CdTe (cadmium telluride) (P6422) was studied in r²SCAN + SOC (remark: The undoped crystal's own electrons and holes change the coefficient by 10 μV/K or more up to 10¹⁹ per cm³ at 900 K, and the second set's often at heavier doping and lower temperature too. Those values hang on the gap, and on giving electrons and holes the same relaxation time. r2SCAN usually makes a gap too narrow. HSE06 gives these bands a gap of 0.81 eV), where its intrinsic a-axis conductivity per unit relaxation time (σa/τ) at T = 300 K equals 1.6e-05 ×10¹⁸ per Ω m s, its intrinsic a-axis conductivity per unit relaxation time (σa/τ) at T = 600 K equals 0.012 ×10¹⁸ per Ω m s, its intrinsic a-axis conductivity per unit relaxation time (σa/τ) at T = 900 K equals 0.13 ×10¹⁸ per Ω m s and its undoped electrical conductivity over relaxation time along the c axis at 900 K equals 0.20 ×10¹⁸ per Ω m s. Within HSE06 + SOC, MgAuO2 (Cmmm) is found to have an undoped electrical conductivity over relaxation time along the c axis at 300 K of 0.0069 ×10¹⁸ per Ω m s, an undoped electrical conductivity over relaxation time along the c axis at 600 K of 0.65 ×10¹⁸ per Ω m s and an undoped electrical conductivity over relaxation time along the c axis at 900 K of 3.5 ×10¹⁸ per Ω m s. Cd2TeS (I-42d) was studied in r²SCAN + SOC, where its undoped conductivity σ divided by scattering time τ at 600 K equals 7.1e-05 ×10¹⁸ per Ω m s and its undoped conductivity σ divided by scattering time τ at 900 K equals 0.0052 ×10¹⁸ per Ω m s. Cu2HgSiTe2Se2 (C2) was studied in r²SCAN + SOC (remark: The undoped crystal's own electrons and holes change the coefficient by 10 μV/K or more up to 10¹⁹ per cm³ at 600 K and up to 10²⁰ at 900 K, and the second set's often at heavier doping and lower temperature too. Those values, of which some even have their sign reversed, hang on the gap, and on giving electrons and holes the same relaxation time. r2SCAN usually makes a gap too narrow. HSE06 gives these bands a gap of 0.76 eV), where its intrinsic σ/τ along the most conductive axis at 300 K equals 0.026 ×10¹⁸ per Ω m s, its intrinsic σ/τ along the most conductive axis at 600 K equals 0.42 ×10¹⁸ per Ω m s, its intrinsic σ/τ along the most conductive axis at 900 K equals 1.6 ×10¹⁸ per Ω m s, its relaxation-time-normalized conductivity at 300 K (undoped, second-highest principal value) equals 0.018 ×10¹⁸ per Ω m s, its relaxation-time-normalized conductivity at 600 K (undoped, second-highest principal value) equals 0.36 ×10¹⁸ per Ω m s and its relaxation-time-normalized conductivity at 900 K (undoped, second-highest principal value) equals 1.6 ×10¹⁸ per Ω m s. SrLaI4 (C2/c) was studied in r²SCAN + SOC (remark: The undoped crystal's own electrons and holes change the coefficient by 10 μV/K or more up to 10²⁰ per cm³ at 300 K, up to 10²⁰ at 600 K and up to 10²⁰ at 900 K, and the second set's often at heavier doping and lower temperature too. Those values hang on the overlap, and on giving electrons and holes the same relaxation time. r2SCAN can close a real gap), where its undoped conductivity σ divided by scattering time τ at 300 K equals 42 ×10¹⁸ per Ω m s, its undoped conductivity σ divided by scattering time τ at 600 K equals 51 ×10¹⁸ per Ω m s and its undoped conductivity σ divided by scattering time τ at 900 K equals 54 ×10¹⁸ per Ω m s. Within r²SCAN + SOC, BOS (P1) (remark: The undoped crystal's own electrons and holes change the coefficient by 10 μV/K or more up to 10¹⁸ per cm³ at 900 K, and the second set's often at heavier doping and lower temperature too. Those values hang on the gap, and on giving electrons and holes the same relaxation time. r2SCAN usually makes a gap too narrow. HSE06 gives these bands a gap of 2.17 eV) is found to have an undoped conductivity σ divided by scattering time τ at 900 K of 0.0047 ×10¹⁸ per Ω m s. AgBiTe2 (R-3m) was studied in r²SCAN + SOC (remark: The undoped crystal's own electrons and holes change the coefficient by 10 μV/K or more up to 10²⁰ per cm³ at 300 K, up to 10²⁰ at 600 K and up to 10²¹ at 900 K, and the second set's often at heavier doping and lower temperature too. Those values hang on the overlap, and on giving electrons and holes the same relaxation time. r2SCAN can close a real gap. HSE06 gives these bands a gap of 0.15 eV), where its undoped conductivity σ divided by scattering time τ at 300 K equals 8.1 ×10¹⁸ per Ω m s, its undoped conductivity σ divided by scattering time τ at 600 K equals 22 ×10¹⁸ per Ω m s and its undoped conductivity σ divided by scattering time τ at 900 K equals 40 ×10¹⁸ per Ω m s. Within HSE06 + SOC, Ag6TaVS8 (P-4m2) is found to have an intrinsic a-axis conductivity per unit relaxation time (σa/τ) at T = 900 K of 0.00015 ×10¹⁸ per Ω m s and an undoped electrical conductivity over relaxation time along the c axis at 900 K of 0.00019 ×10¹⁸ per Ω m s. Within HSE06 + SOC, 1T-HfTe2 (P-3m1) is found to have an intrinsic a-axis conductivity per unit relaxation time (σa/τ) at T = 300 K of 56 ×10¹⁸ per Ω m s, an intrinsic a-axis conductivity per unit relaxation time (σa/τ) at T = 600 K of 61 ×10¹⁸ per Ω m s, an intrinsic a-axis conductivity per unit relaxation time (σa/τ) at T = 900 K of 68 ×10¹⁸ per Ω m s, an undoped electrical conductivity over relaxation time along the c axis at 300 K of 10 ×10¹⁸ per Ω m s, an undoped electrical conductivity over relaxation time along the c axis at 600 K of 11 ×10¹⁸ per Ω m s and an undoped electrical conductivity over relaxation time along the c axis at 900 K of 12 ×10¹⁸ per Ω m s. Cu2ZrTe2Se (C2/m) was studied in r²SCAN + SOC (remark: The undoped crystal's own electrons and holes change the coefficient by 10 μV/K or more up to 10¹⁸ per cm³ at 300 K, up to 10¹⁹ at 600 K and up to 10²⁰ at 900 K, and the second set's often at heavier doping and lower temperature too. Those values hang on the gap, and on giving electrons and holes the same relaxation time. r2SCAN usually makes a gap too narrow. HSE06 gives these bands a gap of 0.60 eV), where its undoped σ/τ along the least conducting axis at 300 K equals 0.0078 ×10¹⁸ per Ω m s, its undoped σ/τ along the least conducting axis at 600 K equals 0.20 ×10¹⁸ per Ω m s and its undoped σ/τ along the least conducting axis at 900 K equals 0.73 ×10¹⁸ per Ω m s. Cs7Au5O2 (Immm) was studied in HSE06 + SOC, where its intrinsic a-axis conductivity per unit relaxation time (σa/τ) at T = 900 K equals 0.00033 ×10¹⁸ per Ω m s, its ratio of b-axis electrical conductivity to relaxation time at 900 K without doping equals 0.00029 ×10¹⁸ per Ω m s and its undoped electrical conductivity over relaxation time along the c axis at 900 K equals 0.00013 ×10¹⁸ per Ω m s. Within r²SCAN + SOC, Zr3Al4C6 (R-3m) (remark: The undoped crystal's own electrons and holes change the coefficient by 10 μV/K or more up to 10²¹ per cm³ at 300 K, up to 10²¹ at 600 K and up to 10²¹ at 900 K, and the second set's often at heavier doping and lower temperature too. Those values hang on the overlap, and on giving electrons and holes the same relaxation time. r2SCAN can close a real gap. HSE06 gives these bands no gap) is found to have an intrinsic a-axis conductivity per unit relaxation time (σa/τ) at T = 300 K of 190 ×10¹⁸ per Ω m s, an intrinsic a-axis conductivity per unit relaxation time (σa/τ) at T = 600 K of 200 ×10¹⁸ per Ω m s, an intrinsic a-axis conductivity per unit relaxation time (σa/τ) at T = 900 K of 200 ×10¹⁸ per Ω m s, an undoped electrical conductivity over relaxation time along the c axis at 300 K of 15 ×10¹⁸ per Ω m s, an undoped electrical conductivity over relaxation time along the c axis at 600 K of 16 ×10¹⁸ per Ω m s and an undoped electrical conductivity over relaxation time along the c axis at 900 K of 17 ×10¹⁸ per Ω m s.